Computed values

At the r²SCAN level, CsLa(SeO4)2 [No. 147] shows an electron effective mass of 0.78 m_e.
At the r²SCAN level, Y2H4Se [No. 166] shows an electron effective mass of 0.58 m_e.
According to r2SCAN+U, Mo(S2O5)(SO4) [No. 9] has an electron effective mass of 4.80 m_e.
At the MGGAC level, CsLiTe [P-6m2] shows an electron effective mass of 0.39 m_e.